DFT results

[r2SCAN] Yb2Ge [Pnma]: interband part of Im ε(ω) at a photon energy of 0.5 eV = 36, interband part of Im ε(ω) at a photon energy of 0.75 eV = 36, interband part of Im ε(ω) at a photon energy of 1 eV = 19, interband part of Im ε(ω) at a photon energy of 1.25 eV = 13, interband part of Im ε(ω) at a photon energy of 1.5 eV = 11, interband part of Im ε(ω) at a photon energy of 2 eV = 19
[r2SCAN] Ca2HfPt7As3 [I-4m2]: interband part of Im ε(ω) at a photon energy of 3 eV = 13, interband part of Im ε(ω) at a photon energy of 5 eV = 8.5
[r2SCAN] Pd2SrAsP [I4mm, #107]: interband part of Im ε(ω) at a photon energy of 0.5 eV = 23, interband part of Im ε(ω) at a photon energy of 0.75 eV = 18, interband part of Im ε(ω) at a photon energy of 1 eV = 14, interband part of Im ε(ω) at a photon energy of 1.25 eV = 12, interband part of Im ε(ω) at a photon energy of 1.5 eV = 9.6, interband part of Im ε(ω) at a photon energy of 2 eV = 14
[r2SCAN] Al2ZrSi [I4/mmm, #139]: interband part of Im ε(ω) at a photon energy of 0.5 eV = 6.2, interband part of Im ε(ω) at a photon energy of 0.75 eV = 11, interband part of Im ε(ω) at a photon energy of 1 eV = 53, interband part of Im ε(ω) at a photon energy of 1.25 eV = 30, interband part of Im ε(ω) at a photon energy of 1.5 eV = 21, interband part of Im ε(ω) at a photon energy of 2 eV = 26
[r2SCAN] ordered TiNiCuIn0.5Ga0.5 [P-4m2, #115]: interband part of Im ε(ω) at a photon energy of 0.5 eV = 19, interband part of Im ε(ω) at a photon energy of 0.75 eV = 34, interband part of Im ε(ω) at a photon energy of 1 eV = 44, interband part of Im ε(ω) at a photon energy of 1.25 eV = 30, interband part of Im ε(ω) at a photon energy of 1.5 eV = 19, interband part of Im ε(ω) at a photon energy of 2 eV = 14
[r2SCAN] Sr2PtAu [P4/mmm]: interband part of Im ε(ω) at a photon energy of 0.5 eV = 24, interband part of Im ε(ω) at a photon energy of 0.75 eV = 7.6, interband part of Im ε(ω) at a photon energy of 1 eV = 4.8, interband part of Im ε(ω) at a photon energy of 1.25 eV = 5.4, interband part of Im ε(ω) at a photon energy of 1.5 eV = 13, interband part of Im ε(ω) at a photon energy of 2 eV = 14
[r2SCAN] NiFe2 [P-3m1, #164]: interband part of Im ε(ω) at a photon energy of 3 eV = 14, interband part of Im ε(ω) at a photon energy of 5 eV = 6.1
[r2SCAN] Au2IrMg5 [Pbam, #55]: interband part of Im ε(ω) at a photon energy of 0.5 eV = 86, interband part of Im ε(ω) at a photon energy of 0.75 eV = 69, interband part of Im ε(ω) at a photon energy of 1 eV = 66, interband part of Im ε(ω) at a photon energy of 1.25 eV = 43, interband part of Im ε(ω) at a photon energy of 1.5 eV = 31, interband part of Im ε(ω) at a photon energy of 2 eV = 20